PBEsol predicts that cubic perovskite barium metatitanate has a volume of the unit cell (Z = 1) of 62.65 Å³ and a volume per atom of 12.53 Å³.
PBE gives triclinic Sb5As3O12 (P1) a unit cell volume of 404.2 Å³ and a number of atoms in the cell of 20.